DFT results

Au3Pt2Ba3 [Cmcm] by DFT-r2SCAN -> 5d-projected local density of states at the Fermi level per eV per barium atom 0.21, 5d-projected local density of states at the Fermi level per eV per platinum atom 0.14, 5d-projected local density of states at the Fermi level per eV per gold atom 0.055
ZnNi2Y7 [P4/mbm] by DFT-r2SCAN -> 4d-projected local density of states at the Fermi level per eV per yttrium atom 1.20, 3d-projected local density of states at the Fermi level per eV per nickel atom 0.29, 3d-projected local density of states at the Fermi level per eV per zinc atom 0.019
FeMnCrSi [F-43m] by DFT-r2SCAN -> 3d-projected local density of states at the Fermi level per eV per chromium atom 1.81, 3d-projected local density of states at the Fermi level per eV per manganese atom 0.53, 3d-projected local density of states at the Fermi level per eV per iron atom 1.04, 3p-projected local density of states at the Fermi level per eV per silicon atom 0.10
ZnPt9Sc2 [P4/mmm] by DFT-r2SCAN -> 3d-projected local density of states at the Fermi level per eV per scandium atom 0.24, 5d-projected local density of states at the Fermi level per eV per platinum atom 0.80, 3d-projected local density of states at the Fermi level per eV per zinc atom 0.013
Co3ScSi7 [R-3c] by DFT-r2SCAN -> 3d-projected local density of states at the Fermi level per eV per scandium atom 0.15, 3d-projected local density of states at the Fermi level per eV per cobalt atom 0.24, 3p-projected local density of states at the Fermi level per eV per silicon atom 0.082
PtCoSi4 [R-3m] by DFT-r2SCAN -> 3d-projected local density of states at the Fermi level per eV per cobalt atom 0.19, 5d-projected local density of states at the Fermi level per eV per platinum atom 0.083, 3p-projected local density of states at the Fermi level per eV per silicon atom 0.13
Ru5V6Ta [Immm] by DFT-r2SCAN -> 5d-projected local density of states at the Fermi level per eV per tantalum atom 0.26, 3d-projected local density of states at the Fermi level per eV per vanadium atom 1.29, 4d-projected local density of states at the Fermi level per eV per ruthenium atom 0.47
SnRh4La2As3 [P-4m2] by DFT-r2SCAN -> 4p-projected local density of states at the Fermi level per eV per arsenic atom 0.43